When the (010) surface of monoclinic AuAlAsBr (Cc) (9.1 Å film) is calculated with DFT-PBEsol, the surface ionization energy is 5.3 eV.